Formula & Method & Unit cell volume [Å³] & Number of atoms in the cell & Volume per atom [Å³] \\
\hline
perovskite barium stannate & r²SCAN & 71.20 & 5 & 14.24 \\